Calculated properties

Calculations on C5H13ClN2O [P21] with r2SCAN+rVV10 yield a conventional cell volume of 368.7 Å³ and a number of formula units Z of 2.
With r2SCAN+rVV10, we obtain for VSb3S6 [#63] a conventional cell volume (Z = 4) of 1037 Å³ and a volume per atom of 25.92 Å³.
Calculations on Sn4Se3SC4N4F4 [#6] with rev-vdW-DF2 yield a conventional cell volume of 408.0 Å³ and a number of atoms in the cell of 20.
With r2SCAN+rVV10, we obtain for K3LiTi4O10 [#8] a conventional cell volume of 477.4 Å³ and a number of formula units Z of 2.
Calculations on Si [#12] with DFT (PBEsol) yield a conventional cell volume of 334.3 Å³ and a number of atoms in the cell of 16.
Calculations on Al2PAs [P-4m2] with optPBE-vdW yield a conventional cell volume of 89.19 Å³ and a number of formula units Z of 1.
With HISS+SOC, we obtain for ordered PbSe0.5Te0.5 [#166] a conventional cell volume (hexagonal axes, 24 atoms) of 753.2 Å³ and a volume per atom of 31.39 Å³.
With PET-MAD-S 1.6 (machine-learned potential), we obtain for NaSbTe2 [R3m] a conventional cell volume (hexagonal axes, Z = 3) of 387.8 Å³ and a volume per atom of 32.32 Å³.